When CdZn4Se4S (Imm2) is calculated with r²SCAN, the bulk modulus is 64 GPa.
We ran HSE06 on Cu_Sn in amorphous tin-oxygen (33.3 at.% Sn and 66.7 at.% O) (site-to-site average) (remark: this method missed its lab check; a learned potential made the glass; often inside a band) and found that its vertical level above valence band (charge -1 to -2) is 2.85 eV and its vertical level below conduction band (charge -1 to -2) is -0.52 eV.
Measurements on Hf0.5Ti0.5O2 (orthorhombic, Pbcn) find a refractive index of 2.08 (film, at 550 nm, as deposited, XPS Hf:Ti 0.48:0.52). When ordered Hf₀.₅Ti₀.₅O₂ (I4̄m2) is calculated with r²SCAN+D3(BJ)-ATM, the lowest optical phonon at the zone centre (negative if imaginary) is -122.2 cm⁻¹, the mean electronic relative permittivity is 4.939, the long-wavelength refractive index (mean over directions) is 2.222 and the birefringence (extraordinary less ordinary index) is -0.123.
We ran r²SCAN on Co₅Ga₆ (Immm) and found that its mean Bader basin volume (Co) is 12.2 Å³ and its mean Bader basin volume (Ga) is 12.6 Å³.
We ran r²SCAN on La4MgAl2SiO12 (R-3) and found that its density is 6.44 g/cm³, its energy above competing phases is 65 meV/atom and its cohesive energy is 6.65 eV/atom.
When KCdAu₃(CN)₆ (P312) is calculated with r²SCAN, the highest phonon frequency is 2232 cm-1, the mean phonon frequency is 463 cm-1, the Debye temperature of the mean phonon frequency is 888 K, the widest phonon gap is 1678 cm-1, the zero point energy is 86.1 meV/atom and the isochoric specific heat at 298 K is 0.363 J/(g K).
When the 121Sb Mössbauer spectrum of Sc₁₀Sn₃Sb₃ (P6̄2m) is calculated with r²SCAN, the isomer shift against InSb (Sb) is 1.62 mm/s, the quadrupole coupling (Sb) is -4.24 mm/s, the field gradient Vzz (Sb) is 9.67 ×10²¹ V/m² and the field gradient's asymmetry (Sb) is 0.20.
When MnSnSb₂O₈ (Cmmm) is calculated with r²SCAN+U, the states at Fermi level with spin-orbit coupling is 0.04 per eV per atom.
When Mg₁₄ZnNiO₁₆ (Pmmm) is calculated with r²SCAN+U and HSE06, the highest polar longitudinal frequency is 709 cm-1.
When alpha-AgGaO2 (R-3m) is calculated with first-order quasi-harmonic phonons in HSE06 (with r²SCAN's k-mesh correction), the lowest thermal expansion in any direction at 300 K by HSE06 is 4.4 10⁻⁶/K and the size of the thermal expansion along the axis that changes most at 300 K by HSE06 is 10.2 10⁻⁶/K.
When HfZr₄Ru (C2/m) is calculated with r²SCAN, the reflectance (450 nm) is 56 %, the reflectance (550 nm) is 55 %, the reflectance (633 nm) is 58 % and the reflectance (650 nm) is 58 %.
We ran r²SCAN+rVV10 with HSE06 band edges on the single-layer WSi₂N₄/Y (0001) interface (remark: the sheet didn't stay whole; this method failed a lab check: a barrier's change between two contacts, against spectra) and found that its electron barrier is 1.10 eV and its hole barrier is 1.60 eV.